Calculated properties

We ran r2SCAN+rVV10 on BaGaSr (space group I4mm, No. 107) and found that its bare plasma frequency ω$_{pl}$ is 3.29 eV, its root-mean-square Fermi velocity is 5.00 ×10⁵ m/s, its product of resistivity and mean free path is 24.6 ×10⁻¹⁶ Ω m², its minimum plasma frequency is 2.44 eV, its largest intraband plasma frequency is 3.64 eV and its product of bulk resistivity and mean free path (ρ$_{0λ}$) along the optimal axis is 20.2 ×10⁻¹⁶ Ω m².
When Al$_{6}$LaY$_{2}$ (space group P6/mmm, No. 191) is calculated with DFT-r2SCAN, the bare plasma frequency ω$_{pl}$ is 4.30 eV, the root-mean-square Fermi velocity is 5.82 ×10⁵ m/s, the product of resistivity and mean free path is 17.1 ×10⁻¹⁶ Ω m², the minimum plasma frequency is 3.62 eV, the largest intraband plasma frequency is 5.39 eV and the product of bulk resistivity and mean free path (ρ$_{0λ}$) along the optimal axis is 11.6 ×10⁻¹⁶ Ω m².
We ran DFT-r2SCAN on GaGe$_{2}$Hf$_{3}$Ir$_{3}$ (space group P$\bar{6}$2m, No. 189) and found that its bare plasma frequency ω$_{pl}$ is 3.49 eV, its root-mean-square Fermi velocity is 5.00 ×10⁵ m/s, its product of resistivity and mean free path is 20.8 ×10⁻¹⁶ Ω m², its minimum plasma frequency is 2.16 eV, its largest intraband plasma frequency is 5.22 eV and its product of bulk resistivity and mean free path (ρ$_{0λ}$) along the optimal axis is 9.53 ×10⁻¹⁶ Ω m².
When Rh4ZnAl5 (space group P4/mmm) is calculated with DFT-r2SCAN, the bare plasma frequency ω$_{pl}$ is 4.29 eV, the root-mean-square Fermi velocity is 5.76 ×10⁵ m/s, the product of resistivity and mean free path is 16.9 ×10⁻¹⁶ Ω m², the minimum plasma frequency is 4.20 eV, the largest intraband plasma frequency is 4.47 eV and the product of bulk resistivity and mean free path (ρ$_{0λ}$) along the optimal axis is 16.4 ×10⁻¹⁶ Ω m².
When CaNi$_{6}$P$_{4}$ (space group P$\bar{6}$m2, No. 187) is calculated with DFT-r2SCAN, the bare plasma frequency ω$_{pl}$ is 3.56 eV, the root-mean-square Fermi velocity is 3.54 ×10⁵ m/s, the product of resistivity and mean free path is 14.3 ×10⁻¹⁶ Ω m², the minimum plasma frequency is 3.35 eV, the largest intraband plasma frequency is 3.93 eV and the product of bulk resistivity and mean free path (ρ$_{0λ}$) along the optimal axis is 11.6 ×10⁻¹⁶ Ω m².
When Al$_{2}$GdSi$_{2}$ (space group P$\bar{3}$m1, No. 164) is calculated with DFT-r2SCAN, the bare plasma frequency ω$_{pl}$ is 4.45 eV, the root-mean-square Fermi velocity is 6.72 ×10⁵ m/s, the product of resistivity and mean free path is 18.1 ×10⁻¹⁶ Ω m², the minimum plasma frequency is 1.85 eV, the largest intraband plasma frequency is 5.29 eV and the product of bulk resistivity and mean free path (ρ$_{0λ}$) along the optimal axis is 13.1 ×10⁻¹⁶ Ω m².
We ran DFT-r2SCAN on BaGa2Sn2 (space group I4/mmm) and found that its bare plasma frequency ω$_{pl}$ is 6.09 eV, its root-mean-square Fermi velocity is 11.4 ×10⁵ m/s, its product of resistivity and mean free path is 15.9 ×10⁻¹⁶ Ω m², its minimum plasma frequency is 2.15 eV, its largest intraband plasma frequency is 7.31 eV and its product of bulk resistivity and mean free path (ρ$_{0λ}$) along the optimal axis is 11.3 ×10⁻¹⁶ Ω m².
We ran DFT-r2SCAN on 3R-calcium digermanide and found that its bare plasma frequency ω$_{pl}$ is 1.87 eV, its root-mean-square Fermi velocity is 4.57 ×10⁵ m/s, its product of resistivity and mean free path is 74.3 ×10⁻¹⁶ Ω m², its minimum plasma frequency is 1.62 eV, its largest intraband plasma frequency is 2.30 eV and its product of bulk resistivity and mean free path (ρ$_{0λ}$) along the optimal axis is 58.6 ×10⁻¹⁶ Ω m².
We ran DFT-r2SCAN on Al$_{6}$MnSi$_{2}$ (space group P$\bar{6}$2m, No. 189) and found that its bare plasma frequency ω$_{pl}$ is 3.50 eV, its root-mean-square Fermi velocity is 5.12 ×10⁵ m/s, its product of resistivity and mean free path is 22.2 ×10⁻¹⁶ Ω m², its minimum plasma frequency is 1.83 eV, its largest intraband plasma frequency is 5.48 eV and its product of bulk resistivity and mean free path (ρ$_{0λ}$) along the optimal axis is 9.38 ×10⁻¹⁶ Ω m².
When pentatungsten trisilicide (W$_{5}$Si$_{3}$) (space group I4/mcm, No. 140) is calculated with DFT-r2SCAN, the bare plasma frequency ω$_{pl}$ is 3.63 eV, the root-mean-square Fermi velocity is 4.02 ×10⁵ m/s, the product of resistivity and mean free path is 15.9 ×10⁻¹⁶ Ω m², the minimum plasma frequency is 3.43 eV, the largest intraband plasma frequency is 3.73 eV and the product of bulk resistivity and mean free path (ρ$_{0λ}$) along the optimal axis is 15.2 ×10⁻¹⁶ Ω m².
When AuCu$_{4}$Pd$_{5}$ (space group P4/mmm, No. 123) is calculated with DFT-r2SCAN, the bare plasma frequency ω$_{pl}$ is 5.44 eV, the root-mean-square Fermi velocity is 5.04 ×10⁵ m/s, the product of resistivity and mean free path is 10.6 ×10⁻¹⁶ Ω m², the minimum plasma frequency is 4.95 eV, the largest intraband plasma frequency is 5.67 eV and the product of bulk resistivity and mean free path (ρ$_{0λ}$) along the optimal axis is 9.94 ×10⁻¹⁶ Ω m².
When Ir$_{5}$Ti$_{4}$Zr (space group P4/mmm, No. 123) is calculated with DFT-r2SCAN, the bare plasma frequency ω$_{pl}$ is 4.38 eV, the root-mean-square Fermi velocity is 3.97 ×10⁵ m/s, the product of resistivity and mean free path is 11.5 ×10⁻¹⁶ Ω m², the minimum plasma frequency is 4.15 eV, the largest intraband plasma frequency is 4.49 eV and the product of bulk resistivity and mean free path (ρ$_{0λ}$) along the optimal axis is 10.9 ×10⁻¹⁶ Ω m².
When YRuRh (space group Imma) is calculated with DFT-r2SCAN, the bare plasma frequency ω$_{pl}$ is 4.35 eV, the root-mean-square Fermi velocity is 4.16 ×10⁵ m/s, the product of resistivity and mean free path is 11.4 ×10⁻¹⁶ Ω m², the minimum plasma frequency is 3.40 eV, the largest intraband plasma frequency is 5.39 eV and the product of bulk resistivity and mean free path (ρ$_{0λ}$) along the optimal axis is 7.52 ×10⁻¹⁶ Ω m².
When Al$_{2}$BaGeLa (space group Cmcm, No. 63) is calculated with DFT-r2SCAN, the bare plasma frequency ω$_{pl}$ is 2.47 eV, the root-mean-square Fermi velocity is 4.21 ×10⁵ m/s, the product of resistivity and mean free path is 35.0 ×10⁻¹⁶ Ω m², the minimum plasma frequency is 0.46 eV, the largest intraband plasma frequency is 3.35 eV and the product of bulk resistivity and mean free path (ρ$_{0λ}$) along the optimal axis is 19.5 ×10⁻¹⁶ Ω m².
When As$_{2}$YZr (space group P4/mmm, No. 123) is calculated with DFT-r2SCAN, the bare plasma frequency ω$_{pl}$ is 4.78 eV, the root-mean-square Fermi velocity is 7.28 ×10⁵ m/s, the product of resistivity and mean free path is 16.0 ×10⁻¹⁶ Ω m², the minimum plasma frequency is 4.62 eV, the largest intraband plasma frequency is 5.09 eV and the product of bulk resistivity and mean free path (ρ$_{0λ}$) along the optimal axis is 14.5 ×10⁻¹⁶ Ω m².
When Cu$_{4}$IrZn (space group Cmmm, No. 65) is calculated with DFT-r2SCAN, the bare plasma frequency ω$_{pl}$ is 5.27 eV, the root-mean-square Fermi velocity is 5.91 ×10⁵ m/s, the product of resistivity and mean free path is 11.3 ×10⁻¹⁶ Ω m², the minimum plasma frequency is 5.05 eV, the largest intraband plasma frequency is 5.39 eV and the product of bulk resistivity and mean free path (ρ$_{0λ}$) along the optimal axis is 10.4 ×10⁻¹⁶ Ω m².